Simulation summary

We ran r²SCAN on H1 O3 Sb1 (No. 9) and found that its cooling rate of a hot electron by polar phonons is 15.561 eV/ps, its time between a hot electron's emissions of polar phonons is 4.6 fs, its mass of a hot electron is 0.457 mₑ and its difference 1/ε∞ − 1/ε0 behind the cooling is 0.1650.